{"compound": "Bi₂Ca₂SeSr₂", "space_group": "I4/mmm", "method": "r²SCAN + spin-orbit coupling", "remark": "The undoped crystal's own electrons and holes change the coefficient by 10 μV/K or more up to 10¹⁸ per cm³ at 900 K, and the second set's often at heavier doping and lower temperature too. Those values hang on the gap, and on giving electrons and holes the same relaxation time. r2SCAN usually makes a gap too narrow. HSE06 gives these bands a gap of 0.48 eV", "intrinsic a-axis conductivity normalised by the relaxation time τ at 300 K [×10¹⁸ per Ω m s]": 8.6e-06, "intrinsic a-axis conductivity normalised by the relaxation time τ at 600 K [×10¹⁸ per Ω m s]": 0.0082, "intrinsic a-axis conductivity normalised by the relaxation time τ at 900 K [×10¹⁸ per Ω m s]": 0.11, "intrinsic c-axis conductivity per unit relaxation time (σ_c/τ) at T = 600 K [×10¹⁸ per Ω m s]": 0.0094, "intrinsic c-axis conductivity per unit relaxation time (σ_c/τ) at T = 900 K [×10¹⁸ per Ω m s]": 0.11}
{"compound": "MnCo3Zn", "space_group": "Cmcm", "method": "r²SCAN", "logarithmic derivative of the magnetic moment with respect to volume": 0.63, "bulk modulus under hydrostatic loading [GPa]": 160}
{"compound": "BiRhSe", "space_group": "P2₁3", "system": "Br(Se)", "method": "HSE", "remark": "further charges may be stable", "transition level ε(+/0) measured from the VBM [eV]": 0.68, "transition level ε(+/0) measured down from the CBM [eV]": 0.02}
{"compound": "CoMn₅", "space_group": "C2/m", "method": "r²SCAN", "Fermi-level DOS projected onto Mn 3d orbitals (per eV per Mn atom)": 0.40, "Fermi-level DOS projected onto Co 3d orbitals (per eV per Co atom)": 0.16}
{"compound": "Sc3RuC4", "space_group": "Immm", "method": "r²SCAN", "magnetization M [μ_B/atom]": 0.00}
{"compound": "NiSnY", "space_group": "P-62m", "method": "r²SCAN", "plasma frequency [eV]": 2.86, "r.m.s. Fermi speed [×10⁵ m/s]": 4.17, "ρλ [×10⁻¹⁶ Ω m²]": 25.6, "min. plasma freq. [eV]": 2.39, "largest principal plasma frequency [eV]": 3.64, "ρ_0λ along the best axis [×10⁻¹⁶ Ω m²]": 15.1}
{"compound": "GePdRhTi", "space_group": "I-4m2", "method": "r²SCAN", "Fermi-level DOS projected onto Ti 3d orbitals (per eV per Ti atom)": 0.94, "Fermi-level DOS projected onto Rh 4d orbitals (per eV per Rh atom)": 0.76, "Fermi-level DOS projected onto Pd 4d orbitals (per eV per Pd atom)": 0.43, "Fermi-level DOS projected onto Ge 4s orbitals (per eV per Ge atom)": 0.018, "Fermi-level DOS projected onto Ge 4p orbitals (per eV per Ge atom)": 0.41}
{"compound": "K2LiInAs2", "space_group": "Cmce", "system": "interstitial As", "method": "r²SCAN+rVV10 with HSE06 band edges", "ZPL energy for hole capture by the -1 charge state [eV]": 0.83, "reorganization energy for hole capture by the q = -1 defect [eV]": 0.21, "⟨ħω⟩ (h⁺ capture, initial q = -1) [meV]": 25, "Huang–Rhys factor S (lower bound, hole capture, q = -1)": 8.3, "ΔE_b (classical, nonradiative hole capture, q = -1) [eV]": 0.45, "E_em (radiative h⁺ capture, initial charge -1) [eV]": 0.62}
{"compound": "Mn₂PtS₆", "space_group": "C2/m", "system": "at a temperature of 600 K", "method": "r²SCAN+rVV10", "lattice thermal conductivity along the a axis within a single 100 nm grain [W/mK]": 4.0, "lattice thermal conductivity along the b axis within a single 100 nm grain [W/mK]": 19, "intragrain lattice thermal conductivity along c for a grain size of 100 nm [W/mK]": 3.2}
{"compound": "Cu2Al2SeS3", "space_group": "C2", "system": "S on Se's site, in the growth that favours it most", "method": "r²SCAN with HSE06 band edges", "E_form (E_F at midgap) [eV]": 0.00}
{"compound": "GaIn₂Zn₂", "space_group": "P4/mbm", "method": "r²SCAN", "width of the energy range where the principal components of Re ε differ in sign [eV]": 0.00, "interband ε_2 averaged over 800–2500 nm": 90}
{"compound": "Ni₂PdSn₄", "space_group": "R-3m", "system": "pressure: 4 GPa", "method": "HSE12", "computed band gap [eV]": 0.00}